Ba2HoCu4O8 (Cmmm); r2SCAN (remark: 4f moments left out); d ln μ/d ln V of the magnetic moment μ 0.22; bulk modulus 111 GPa
(0001)-oriented ScZrIn surface (P6_3/mmc), terminated by a half-occupied layer of Zr, with ScIn beneath; r2SCAN; mean of the two principal surface stresses (tension positive) 0.2 N/m
Fe2Ga3 (P-3m1); r2SCAN (remark: not an altermagnet); current spin polarization along the optimal direction 0.00 %; maximal altermagnetic spin-splitting energy 0.00 eV; average altermagnetic spin splitting 0.000 eV
Ag3VCl7 (Cm); HSE06; theoretical band gap 1.37 eV
Mg2AlTaN4 (Pmn2_1), at T = 600 K; r2SCAN; lattice thermal conductivity κ_L in the a direction 22 W m-1 K-1; b-axis lattice thermal conductivity 18 W m-1 K-1; lattice thermal conductivity κ_l in the c direction 21 W m-1 K-1
ThSe2 (Pnma), conduction-band electrons; r²SCAN with spin–orbit coupling (remark: The undoped crystal's own electrons and holes change the coefficient by 10 μV/K or more up to 10¹⁸ per cm³ at 900 K, and the second set's often at heavier doping and lower temperature too. Those values hang on the gap, and on giving electrons and holes the same relaxation time. r2SCAN usually makes a gap too narrow. HSE06 gives these bands a gap of 1.03 eV); Seebeck coefficient S at T = 900 K and doping concentration 1e+18 cm⁻³ -334 uV/K; Seebeck coefficient S at T = 900 K and doping concentration 1e+19 cm⁻³ -394 uV/K; Seebeck coefficient S at T = 900 K and doping concentration 1e+20 cm⁻³ -207 uV/K; Seebeck coefficient S at T = 900 K and doping concentration 1e+21 cm⁻³ -58 uV/K
TiZn2Ga (P4/mmm), on the lattice of VZn2Ga; r2SCAN (remark: without LO-TO splitting); highest-frequency Γ mode without LO–TO splitting 317 cm-1
Ta2Nb3TiC6 (P3m1); PBEsol; lowest zone-center optical phonon frequency (negative if imaginary) 91.44 cm-1; 300 K lattice-scattering resistivity in the basal plane 19.53 micro-ohm cm; 300 K lattice-scattering resistivity along c 20.11 micro-ohm cm; EPC constant λ 0.694; electron MFP at 300 K 4.468 nm
La2TcO6 (P2_1/c); r2SCAN; net magnetization 0.11 μ_B/atom
KCaP3O9 (P-6c2); r2SCAN; highest infrared-active longitudinal optical mode frequency 1334 cm-1
AlGaSb (Al content 50%)/In0.125Al0.875As0.125Sb0.875 heterostructure on InAs0.9375Sb0.0625(001); HSE06 with spin–orbit coupling; conduction band offset E_c(second layer) − E_c(first layer) 0.0661 eV; valence band offset E_v(first layer) − E_v(second layer) 0.204 eV; theoretical energy gap of the first layer 1.19 eV; theoretical energy gap of the second layer 1.46 eV
IrCuAu (P4/nmm); r2SCAN; C11 359 GPa; C12 138 GPa; C13 156 GPa; C33 220 GPa; C44 43.2 GPa; C66 82.4 GPa
LiCuZrSeS2 (Cmcm); r2SCAN; EFG tensor eigenvalue V_zz for Se 3.32 ×10²¹ V/m²; EFG asymmetry parameter η at the Se site 0.08; EFG tensor eigenvalue V_zz for S 3.81 ×10²¹ V/m²; EFG asymmetry parameter η at the S site 0.34; magnitude of the S quadrupole coupling constant 6.39 MHz; maximum sulfur nuclear quadrupole resonance (NQR) frequency 3.26 MHz
NaYB8 (Cmmm); r2SCAN; bulk modulus 155 GPa
CaNi4Si6 (I-42m), (001) surface, 8.4 Å film; HSE06; theoretical band gap 0.00 eV
SrV3O7 (Pnma), at T = 300 K; r²SCAN+U; median speed of the phonons responsible for heat conduction along the easiest heat-flow direction 2.4 km s⁻¹; median τ of heat-carrying phonons along the κ_max direction 5.7 ps